Formula & Symmetry & System & Theory & Cubic forces at classical thermal displacements percent of harmonic & Four phonon percent of heat carrying phonons scattering & Tunnelling percent of conductivity \\
\hline
dichromium nitride (Cr$_2$N) & P-31m & 300 K & DFT-r2SCAN & 18 & 16 & 1 \\